Task: estimate the revTPSS result for Pd3Si4 (C2/m).
Answer: density of states within about 0.4 eV of the Fermi level 0.330 states/eV per atom

Task: estimate the r²SCAN+rVV10 result for Zr2Ta3Al (Cmmm).
Answer: density of states within about 0.4 eV of the Fermi level 1.097 states/eV per atom

Task: estimate the r²SCAN+rVV10 result for Fe at the Co position (FeCo) (site 2 of 2) in Hf3Zr3Co4Si6 (Amm2) (1/12 substitution).
Answer: density of states within about 0.4 eV of the Fermi level 0.700 states/eV per atom

Task: estimate the WC result for ZrNi6Si4 (P-6m2) (remark: doubtful: the average over energy may be far from the value at the Fermi level itself, and can even change the other way).
Answer: density of states within about 0.4 eV of the Fermi level 0.504 states/eV per atom

Q: What does r2SCAN give for Ca3Pd4Bi2 (C2/m)?
A: The density of states within about 0.4 eV of the Fermi level is 0.325 states/eV per atom.

Task: estimate the LDA result for Mn2AsPSe8 (P-1).
Answer: density of states within about 0.4 eV of the Fermi level 0.349 states/eV per atom, spin polarisation near the Fermi level -8.28 %, largest spin moment on one atom 2.841 μB and energy of mixing from MnAsSe4 and MnPSe4 in the C2/m structure 3.150 meV/atom

Task: estimate the BEEF-vdW result for TiCuAgF8 (P3m1).
Answer: density of states within about 0.4 eV of the Fermi level 0.536 states/eV per atom, spin polarisation near the Fermi level -31.01 % and largest spin moment on one atom 0.386 μB

Task: estimate the SOGGA result for a neutral Al-on-Y antisite (AlY) in Y2Cu3Zn4Al (P-4m2) (40 atoms per supercell).
Answer: density of states within about 0.4 eV of the Fermi level 0.503 states/eV per atom

Task: estimate the HSE12s result for Ga at the Al position (GaAl) in Ti3Ir2NiAl3 (P-62m) (1/9 substitution).
Answer: density of states within about 0.4 eV of the Fermi level 0.163 states/eV per atom

Task: estimate the AM05 result for TaV2Ni6Zn3 (Cmmm).
Answer: density of states within about 0.4 eV of the Fermi level 0.662 states/eV per atom

Q: What does r2SCAN give for the neutral H interstitial (H_{i}) in La2Ir4ZnGe3 (P-4m2) (30 atoms per supercell)?
A: The density of states within about 0.4 eV of the Fermi level is 0.489 states/eV per atom.

Q: What does MS-B86bl give for Zn at the Cu position (ZnCu) (next to 8 Cu and 4 Ta) in Ta2Cu3 (I4/mmm) (1/15 substitution)?
A: The density of states within about 0.4 eV of the Fermi level is 0.755 states/eV per atom.

Q: What does HSE06 give for Ba3Mg6Pt3Ag2Au (Fmm2)?
A: The density of states within about 0.4 eV of the Fermi level is 0.376 states/eV per atom and the energy of mixing from BaMg2PtAu and BaMg2PtAg in the I4mm structure is 0.181 meV/atom.

Task: estimate the r2SCAN result for LiLaCu2P2 (P-3m1).
Answer: density of states within about 0.4 eV of the Fermi level 0.079 states/eV per atom

Q: What does PBEsol give for Hf3Co4Ge4 (C2/m)?
A: The density of states within about 0.4 eV of the Fermi level is 0.686 states/eV per atom.

Q: What does PBEsol give for Pt substituting for Ni in NiCo2O4 (I41/amd) (1 in 4)?
A: The density of states within about 0.4 eV of the Fermi level is 0.681 states/eV per atom, the spin polarisation near the Fermi level is -34.16 %, the net spin moment of the cell is 6.638 μB and the largest spin moment on one atom is 1.222 μB.

Q: What does r2SCAN give for Bi at the Sn position (BiSn) in HfPd9Sn2 (P4/mmm) (1/4 substitution)?
A: The density of states within about 0.4 eV of the Fermi level is 0.255 states/eV per atom.

Q: What does HSE06 give for a neutral Ni-on-Al antisite (NiAl) (next to 6 Al, 4 Co, 2 Ni and 2 Ru) in Ru2Co3NiAl6 (Pmmm) (24 atoms per supercell)?
A: The density of states within about 0.4 eV of the Fermi level is 0.279 states/eV per atom, the spin polarisation near the Fermi level is -11.73 %, the net spin moment of the cell is 6.414 μB and the largest spin moment on one atom is 1.355 μB.

Task: estimate the HSEsol result for a neutral In vacancy defect (VIn) (site 4 of 5) in Ba2AgIn7 (P-4m2) (30 atoms per supercell) (remark: doubtful: a label or description may not fit the structure that was computed).
Answer: density of states within about 0.4 eV of the Fermi level 0.369 states/eV per atom

Task: estimate the SCAN+rVV10 result for Ru2Rh4In5Ga (I4mm) (uniaxial [110] strain of +3%, laterally clamped).
Answer: density of states within about 0.4 eV of the Fermi level 0.400 states/eV per atom

Task: estimate the PBEsol result for Hg at the Au position (HgAu) in L10 AuCu (1/16 substitution).
Answer: density of states within about 0.4 eV of the Fermi level 0.288 states/eV per atom

Q: What does HSE06 give for Pd2AlSn (P2_1/c)?
A: The density of states within about 0.4 eV of the Fermi level is 0.228 states/eV per atom.

Q: What does HSE06 give for Ce at the La position (CeLa) in LaRu4B4 (P4_2/n) (1/4 substitution)?
A: The density of states within about 0.4 eV of the Fermi level is 0.369 states/eV per atom.

Task: estimate the MVS result for MnCo2 (Fd-3m).
Answer: density of states within about 0.4 eV of the Fermi level 0.775 states/eV per atom, spin polarisation near the Fermi level -64.25 % and largest spin moment on one atom 3.627 μB